compound; symmetry; method; result
NaLuW2O8; I-4; r2SCAN; "unit cell volume 294.2 Å³; number of formula units Z 2"
Zr4TiRu5; P4/mmm; r2SCAN; "unit cell volume (10 atoms) 167.3 Å³; volume per atom 16.73 Å³"
Pb3Si; P-4m2; PBE; "unit cell volume (4 atoms) 147.5 Å³; volume per atom 36.87 Å³"
InAl3Se2Te4; Imm2; PET-OMat-S (machine-learned potential); "unit cell volume 524.0 Å³; number of atoms in the cell 20"
VMoPt4; Pmmm; HISS; unit cell volume (6 atoms) 86.63 Å³
rock-salt PbTe; -; vdW-DF3-opt2; unit cell volume (Z = 4) 275.2 Å³
KBiS2; P-3m1; HSE06; "unit cell volume 110.2 Å³; number of atoms in the cell 4"
Al3S4; P-43m; MACE-MPA-0 (machine-learned potential); unit cell volume (Z = 1) 145.4 Å³
half-Heusler MgPtSb; -; PBEsol; "unit cell volume (Z = 4) 246.7 Å³; volume per atom 20.56 Å³"
Ti2Ta2Al5Ni; P4mm; PET-OMat-S (machine-learned potential); "unit cell volume 156.0 Å³; number of atoms in the cell 10; volume per atom 15.60 Å³"
As2Te2Se; Immm; r2SCAN; "unit cell volume 266.0 Å³; number of atoms in the cell 10"
B2 MnPd; Pm-3m; r2SCAN; "unit cell volume 30.04 Å³; number of formula units Z 1"
Mn2Fe3Al4; I4/mmm; r2SCAN; unit cell volume (Z = 2) 233.6 Å³
RhAl5Ir3; Imm2; PBEsol; "unit cell volume 251.4 Å³; number of atoms in the cell 18; volume per atom 13.97 Å³"
Ag15HgMoO4(AsO4)(SO4)2Te4; P1; r2SCAN; unit cell volume (Z = 1) 686.8 Å³
α-Zr; P63/mmc; BLYP; "unit cell volume 48.41 Å³; number of atoms in the cell 2"
GaBP2; R3m; LDA; "unit cell volume (hexagonal axes) 184.0 Å³; number of atoms in the cell 12; volume per atom 15.34 Å³"
β-GaS; P63/mmc; PBE+D3(BJ); "unit cell volume (Z = 4) 171.8 Å³; volume per atom 21.47 Å³"
ordered W0.75Mo0.25Se1.75Te0.25; P3m1; GFN1-xTB (tight binding); "unit cell volume 228.6 Å³; number of atoms in the cell 12"
Hf3VNi4; P4/mmm; PBEsol; "unit cell volume (8 atoms) 116.2 Å³; volume per atom 14.52 Å³"
HfSnS2Se2; P3m1; PBE+D3(BJ); "unit cell volume 141.0 Å³; number of formula units Z 1"
rutile SnO2; -; PET-MAD-S 1.6 (machine-learned potential); unit cell volume (6 atoms) 72.50 Å³
CsRbBa2AsSb; P4mm; PBEsol; "unit cell volume 278.1 Å³; number of formula units Z 1"
Ag3Hg2In3Te4Se4; P2; HSE06; unit cell volume (Z = 1) 503.2 Å³